trigonal BiPtGaO<sub>6</sub> in P-31c by r2SCAN meta-GGA → resistivity times mean free path along worst axis 118 ×10⁻¹⁶ Ω m²
Ir3Sn4 in R-3m, 119Sn Mössbauer spectrum by r2SCAN meta-GGA → mean isomer shift against CaSnO3 or SnO2 1.65 mm/s